DFT results

## As2 Cr1 (P63/mmc)
LDA results
conventional cell volume (Z = 2): 98.56 Å³

## In1 Se1 Tl1 (P21/m)
SOGGA results
conventional cell volume: 175.0 Å³
number of atoms in the cell: 6

## C2 Cs1 Cu1 (P4/mmm)
rev-vdW-DF2 results
conventional cell volume: 113.3 Å³
number of atoms in the cell: 4

## Ge4 Rh5 Sr2 (Fmmm)
r2SCAN results
conventional cell volume (Z = 4): 831.6 Å³

## Mo1 Nb2 Ta1 (Fm-3m)
optB86b-vdW results
conventional cell volume: 274.5 Å³
number of formula units Z: 4

## In1 La1 Se2 (P21/m)
r2SCAN results
conventional cell volume (Z = 2): 216.2 Å³
volume per atom: 27.03 Å³

## Nb1 Se1 Ta1 (P4/nmm)
optB86b-vdW results
conventional cell volume (6 atoms): 112.4 Å³

## Ca1 Cl2 F8 (I422)
r2SCAN results
conventional cell volume (Z = 2): 317.2 Å³
volume per atom: 14.42 Å³